4H-SiC, W(Si), Wyckoff site 2a, (x, y, z) = (0, 0, 0), atomic chemical potentials minimizing the defect formation energy by r2SCAN with HSE06 band edges → formation energy with Fermi level at valence band top (charge +2) 1.34 eV, formation energy with Fermi level at valence band top (charge +1) 2.55 eV, formation energy with Fermi level at valence band top (charge 0) 4.35 eV, formation energy with Fermi level at valence band top (charge -1) 7.61 eV, formation energy with Fermi level at valence band top (charge -2) 11.45 eV
Y2CI2 (R-3m), nanosheet, 1L by rVV10 → cleavage energy 0.32 J/m2
Ti2Ge (I4/mcm) by MS-B86bl → energy of formation -0.63 eV/atom
Ge3Sb4 (Fd-3m) by PBEsol → lowest optical phonon at the zone centre (negative if imaginary) -46.12 cm⁻¹
Ba3SnO (100) contact to Ca2GeO4 (010) by r2SCAN+rVV10 with HSE06 band edges (remark: this method failed a lab check: a barrier's change between two metals on one substrate) → electron barrier 0.44 eV, hole barrier 5.01 eV
Ga2Mo3ZrC2 (P3m1) by SevenNet-l3i5 (machine-learned potential) → lowest optical phonon at the zone centre (negative if imaginary) 59.14 cm⁻¹
SnAu2BaSeS3 (P1) by r2SCAN → refractive indices for light polarised (at θ = 51° from z and φ = −32° from x) 2.398, refractive indices for light polarised (at θ = 89° from z and φ = 58° from x) 2.539, refractive indices for light polarised (at θ = 39° from z and φ = 149° from x) 2.744
Mo6RbSe7 (R-3) by r2SCAN → reflectance (450 nm) 38 %, reflectance (550 nm) 38 %, reflectance (633 nm) 38 %, reflectance (650 nm) 37 %